A15 Cr3Ge, -3% equibiaxial strain in (111)
functional: GGA-PBEsol
elastic strain energy: 34.62 meV/atom
mean in-plane stress σ_∥ (positive = tensile): -15.86 GPa

Ni3Sn (I4/mmm), -3% biaxial strain in the (110) plane, other dimensions held
functional: PET-MAD-S 1.6 (machine-learned potential)
elastic strain energy: 29.41 meV/atom
mean in-plane stress σ_∥ (positive = tensile): -13.63 GPa

HgTa2O6 (P42/mnm), +3% biaxial strain in the (001) plane
functional: SevenNet-l3i5 (machine-learned potential)
elastic strain energy: 16.81 meV/atom
mean in-plane stress σ_∥ (positive = tensile): 6.804 GPa

Ba6ZrO8 (Fm-3m, No. 225), +6.75% shear, axes [110] and [001]
functional: GGA-PBEsol
elastic strain energy: 11.67 meV/atom
shear component of the stress tensor: 2.732 GPa

antiperovskite Sr3NSb (Pm-3m, No. 221), -3% equibiaxial strain in (001)
functional: GAM
elastic strain energy: 18.88 meV/atom
mean in-plane stress σ_∥ (positive = tensile): -3.310 GPa

MnTe (F-43m, No. 216), -1.5% equibiaxial strain in (111)
functional: MACE-MPA-0 (machine-learned potential)
elastic strain energy: 2.836 meV/atom
mean in-plane stress σ_∥ (positive = tensile): -0.916 GPa

Ag2O3 (Fdd2, No. 43), [001] axis strained uniaxially by +3%
functional: r2SCAN+D4+SOC
elastic strain energy: 1.301 meV/atom
tension-positive uniaxial stress: 1.136 GPa

Mg5S3SeTe (Imm2, No. 44), +4.5% shear, axes [100] and [010]
functional: PET-OMat-S+D3(BJ) (machine-learned potential)
elastic strain energy: 1.687 meV/atom
shear component of the stress tensor: 0.485 GPa